Computed values

- monoclinic CrP4 [C2/c]: PET-OMat-S (machine-learned potential) volume of the unit cell 296.6 Å³, number of atoms in the cell 20
- tetragonal TiMn2Ga4 [I4/mmm]: r²SCAN volume of the unit cell 205.8 Å³, number of atoms in the cell 14, volume per atom 14.70 Å³
- tetragonal BeBP3 [I41md]: r²SCAN volume of the unit cell (20 atoms) 278.6 Å³
- orthorhombic CdIrAl2 [Cmcm]: PET-MAD-S 1.6 (machine-learned potential) volume of the unit cell 275.3 Å³, number of atoms in the cell 16
- tetragonal Hf3V2C3N2 [I4/mmm]: SevenNet-0 (machine-learned potential) volume of the unit cell 223.3 Å³, number of formula units Z 2
- triclinic MgNb3O5 [P-1]: r2SCAN+U volume of the unit cell 230.4 Å³, number of formula units Z 2
- orthorhombic Cd3HgAs8 [C222]: GGA-PBEsol volume of the unit cell 596.3 Å³, number of formula units Z 2
- orthorhombic Zn4STe3 [Pmm2]: GGA-PBEsol volume of the unit cell 204.1 Å³, number of formula units Z 1, volume per atom 25.52 Å³